Q: What does DFT (r2SCAN) give for Zr4InC3 (space group P63/mmc)?
A: The unit cell volume (Z = 2) is 252.2 Å³.

Task: estimate the DFT (r2SCAN) result for TiVAs (space group I4/mmm, #139).
Answer: unit cell volume 178.2 Å³, number of atoms in the cell 12 and volume per atom 14.85 Å³

Task: estimate the r2SCAN+rVV10 result for 1T-SnSe2.
Answer: cell volume V 78.99 Å³ and number of formula units Z 1

Task: estimate the r2SCAN0 result for anhydrite (CaSO4).
Answer: conventional cell volume (Z = 4) 301.0 Å³

Task: estimate the r2SCAN+rVV10 result for C3H7O2N (space group P-1, #2).
Answer: cell volume V 225.2 Å³ and number of formula units Z 2

Q: What does DFT (PBEsol) give for Cu4ZnAl (space group C2/m, #12)?
A: The cell volume V is 145.2 Å³ and the number of formula units Z is 2.

Q: What does r2SCANh give for 3R-CuCrO2?
A: The unit-cell volume (hexagonal axes) is 129.8 Å³, the number of atoms in the cell is 12 and the volume per atom is 10.82 Å³.

Q: What does MACE-MPA-0 (machine-learned potential) give for PbHg4S5 (space group Imm2, #44)?
A: The unit-cell volume (Z = 2) is 574.0 Å³.

Q: What does r2SCAN-L give for LuCu5 (space group F-43m)?
A: The unit cell volume is 337.6 Å³ and the number of formula units Z is 4.

Q: What does DFT (r2SCAN) give for Y2TlPb3 (space group Cmmm, #65)?
A: The unit cell volume (Z = 2) is 335.0 Å³.

Q: What does MACE-MPA-0 (machine-learned potential) give for In2CO (space group R3m, #160)?
A: The volume of the conventional unit cell (hexagonal axes) is 202.5 Å³ and the number of atoms in the cell is 12.

Task: estimate the DFT (PBEsol) result for Mg2Si2SbPAs2 (space group C2, #5).
Answer: unit cell volume 385.4 Å³ and number of formula units Z 2